monoclinic HfZr2Pt2NiAl3 (space group Cm, No. 8) / DFT (PBEsol) / unit cell volume 601.1 Å³ / number of formula units Z 4
hexagonal ZrMoP (space group P-62m, No. 189) / DFT (PBEsol) / unit cell volume 140.1 Å³ / number of atoms in the cell 9
Zr2Ti4NbN7 (space group R-3m) / PET-OMAD-S (machine-learned potential) / unit cell volume (hexagonal axes, 42 atoms) 426.8 Å³
rhombohedral ordered HfGa0.5Al1.5 (space group R-3m, No. 166) / PET-MAD-S 1.6 (machine-learned potential) / unit cell volume (hexagonal axes, 18 atoms) 301.8 Å³ / volume per atom 16.77 Å³
cubic Ba2OsCoO6 (space group Fm-3m, No. 225) / DFT (r2SCAN) (remark: not the ground state; doubtful: the cell isn't fully relaxed) / unit cell volume 519.7 Å³ / number of atoms in the cell 40
trigonal Nb4W3Mo2 (space group P-3m1, No. 164) / hybrid DFT (HSE06) / unit cell volume (9 atoms) 148.3 Å³
triclinic AgBi2NpO8 (space group P-1, No. 2) / DFT (r2SCAN) / unit cell volume (Z = 1) 178.8 Å³
hexagonal SrAuSi (space group P-6m2, No. 187) / DFT (PBEsol) / unit cell volume 71.80 Å³ / number of formula units Z 1
cubic La2RuTiO6 (space group Fm-3m, No. 225) / PET-OMat-S (machine-learned potential) / unit cell volume (Z = 4) 496.0 Å³ / volume per atom 12.40 Å³
Y2Fe17C3 (space group R-3m) / DFT (r2SCAN) / unit cell volume (hexagonal axes, Z = 3) 823.7 Å³ / volume per atom 12.48 Å³
hexagonal LuScBe2Ga2 (space group P-6m2, No. 187) / DFT (r2SCAN) / unit cell volume (Z = 1) 96.90 Å³
AlB2-type tantalum diboride (space group P6/mmm, No. 191) / DFT (PBEsol) / unit cell volume (Z = 1) 27.15 Å³
monoclinic K5Ag6TbCu2F32 (space group P2, No. 3) / hybrid DFT (HSE06) / unit cell volume 770.5 Å³ / number of atoms in the cell 46 / volume per atom 16.75 Å³
orthorhombic Fr9Bi2Sb (space group Immm, No. 71) / hybrid DFT (HSE06) / unit cell volume (24 atoms) 1316 Å³ / volume per atom 54.83 Å³
orthorhombic Mo2Ga3Si (space group Fdd2, No. 43) / DFT (r2SCAN) / unit cell volume 825.6 Å³ / number of formula units Z 8 / volume per atom 17.20 Å³
rhombohedral HfNbP2 (space group R3m, No. 160) / hybrid DFT (HSE06) / unit cell volume (hexagonal axes, 12 atoms) 201.9 Å³
orthorhombic LiAlH2 (space group Cmcm, No. 63) / PET-OMat-S (machine-learned potential) (remark: doubtful: it relaxed to a cell whose proportions differ from the given one's by over 8%) / unit cell volume 212.0 Å³ / number of formula units Z 4
rhombohedral Y2PBr2 (space group R-3m, No. 166) / r2SCAN+rVV10 / unit cell volume (hexagonal axes, Z = 3) 403.2 Å³
tetragonal InBi (indium bismuthide) (space group P4/nmm, No. 129) / DFT (r2SCAN) / unit cell volume 126.5 Å³ / number of atoms in the cell 4
rhombohedral GeBi6Te10 (space group R-3m, No. 166) / PET-MAD-S 1.6+D3(BJ) (machine-learned potential) / unit cell volume (hexagonal axes, 51 atoms) 1731 Å³
monoclinic Co4NiCu5 (space group Cm, No. 8) / DFT (PBEsol) / unit cell volume 217.3 Å³ / number of atoms in the cell 20
double perovskite Cs2KScCl6 / DFT (PBEsol) / unit cell volume (40 atoms) 1266 Å³
Mg4Zr15O34 (space group P-1) / DFT (r2SCAN) / unit cell volume 614.3 Å³ / number of formula units Z 1 / volume per atom 11.59 Å³
rock salt rubidium hydride (space group Fm-3m, No. 225) / DFT (r2SCAN) / unit cell volume 216.8 Å³ / number of formula units Z 4